crystal  symmetry  functional  unit cell volume (Z = 2) [Å³]
Ni3Co3WTa  No. 38  PET-OMat-S (machine-learned potential)  190.1